Calculated properties

Crystal, Space group, Method, Result
Fe5NiAl6, Cmmm, r2SCAN, average Bader charge of Fe -1.24 e; average Bader charge of Ni -1.63 e; average Bader charge of Al 1.30 e
Rh3Cu5, Cmmm, r2SCAN, average Bader charge of Rh -0.25 e; average Bader charge of Cu 0.15 e
LaPd2In3, P6/mmm, r2SCAN, average Bader charge of La 1.54 e; average Bader charge of Pd -0.81 e; average Bader charge of In 0.02 e
SrMgAl2, Cmcm, r2SCAN, average Bader charge of Sr 1.25 e; average Bader charge of Mg 1.28 e; average Bader charge of Al -1.27 e
C5H3ClN6Pd, C2/c, r2SCAN+rVV10, average Bader charge of Pd 0.85 e; average Bader charge of C 0.68 e; average Bader charge of N -0.69 e; average Bader charge of H 0.13 e; average Bader charge of Cl -0.54 e
RbLuSe2, P6_3/mmc, r2SCAN+rVV10, average Bader charge of Rb 0.78 e; average Bader charge of Lu 1.93 e; average Bader charge of Se -1.36 e
Cs3Cr2O8H, C2/m, r2SCAN, average Bader charge of Cs 0.91 e; average Bader charge of Cr 2.17 e; average Bader charge of O -0.96 e; average Bader charge of H 0.63 e
Ta4VRu3, P4/mmm, r2SCAN, average Bader charge of Ta 0.91 e; average Bader charge of V 0.37 e; average Bader charge of Ru -1.34 e
Rb2CdPu3O12, P-1, r2SCAN+U, average Bader charge of Rb 0.93 e; average Bader charge of Cd 1.44 e; average Bader charge of Pu 2.77 e; average Bader charge of O -0.97 e
SrMg4Ni, Pmma, r2SCAN, average Bader charge of Sr 1.21 e; average Bader charge of Mg 0.74 e; average Bader charge of Ni -4.15 e
Pt6ZnGa8, R-3, r2SCAN, average Bader charge of Pt -1.13 e; average Bader charge of Zn 0.63 e; average Bader charge of Ga 0.77 e
La4SnAs2Se, P2/m, r2SCAN+rVV10, average Bader charge of La 1.60 e; average Bader charge of Sn -1.61 e; average Bader charge of As -1.71 e; average Bader charge of Se -1.39 e
Sc4Au2O, I4/mmm, r2SCAN, average Bader charge of Sc 1.61 e; average Bader charge of Au -2.46 e; average Bader charge of O -1.51 e
Ca3C3I2, Cmcm, r2SCAN, average Bader charge of Ca 1.49 e; average Bader charge of C -0.96 e; average Bader charge of I -0.79 e
CrNi5Zn4, P4/mmm, r2SCAN, average Bader charge of Cr 0.68 e; average Bader charge of Ni -0.31 e; average Bader charge of Zn 0.22 e
Pr12Pt7In, I4/mcm, r2SCAN, average Bader charge of Pr 1.31 e; average Bader charge of Pt -2.02 e; average Bader charge of In -1.56 e
Ta11Ga4, P2/m, r2SCAN, average Bader charge of Ta 0.28 e; average Bader charge of Ga -0.78 e
Li2Nb3Cl9, C2/m, r2SCAN, average Bader charge of Li 0.92 e; average Bader charge of Nb 1.39 e; average Bader charge of Cl -0.67 e
Y2Cu2O5, Pnma, r2SCAN, average Bader charge of Y 2.25 e; average Bader charge of Cu 1.04 e; average Bader charge of O -1.32 e
YAgTeS, P2_1, r2SCAN+rVV10, average Bader charge of Ag 0.21 e; average Bader charge of Y 1.96 e; average Bader charge of Te -0.94 e; average Bader charge of S -1.23 e
NbCoB, P-62m, r2SCAN, average Bader charge of Nb 1.37 e; average Bader charge of Co -0.23 e; average Bader charge of B -1.14 e
YCu4As2, P4_2/mnm, r2SCAN, average Bader charge of Y 1.73 e; average Bader charge of Cu 0.06 e; average Bader charge of As -0.99 e
Y2RuAg2, I4/mmm, r2SCAN, average Bader charge of Y 1.57 e; average Bader charge of Ru -1.83 e; average Bader charge of Ag -0.65 e
iridium(VI) fluoride (IrF6), Pnma, r2SCAN+rVV10, average Bader charge of Ir 2.80 e; average Bader charge of F -0.47 e
C7H9Cl4Hg2NO, P-1, r2SCAN+rVV10, average Bader charge of N -1.29 e; average Bader charge of H 0.13 e; average Bader charge of Hg 0.94 e; average Bader charge of C 0.22 e; average Bader charge of O -1.16 e; average Bader charge of Cl -0.53 e
KNaReH9, Pnma, r2SCAN, average Bader charge of K 0.85 e; average Bader charge of Na 0.87 e; average Bader charge of Re 1.21 e; average Bader charge of H -0.33 e
Sc5NpN6, C2/m, r2SCAN, average Bader charge of Sc 1.84 e; average Bader charge of Np 1.98 e; average Bader charge of N -1.86 e
Rb3BaMg2Cl9, P-3m1, r2SCAN+rVV10, average Bader charge of Rb 0.89 e; average Bader charge of Ba 1.59 e; average Bader charge of Mg 1.75 e; average Bader charge of Cl -0.86 e
Na5AtBr4, C2/m, r2SCAN+rVV10, average Bader charge of Na 0.87 e; average Bader charge of At -0.82 e; average Bader charge of Br -0.88 e
La3BiS6, R-3, r2SCAN+rVV10, average Bader charge of La 1.95 e; average Bader charge of Bi 1.44 e; average Bader charge of S -1.22 e
Ca2Ga2O5, Ima2, r2SCAN, average Bader charge of Ca 1.59 e; average Bader charge of Ga 1.94 e; average Bader charge of O -1.41 e
FeNi6Rh2, C2/m, r2SCAN, average Bader charge of Fe 0.62 e; average Bader charge of Ni 0.03 e; average Bader charge of Rh -0.40 e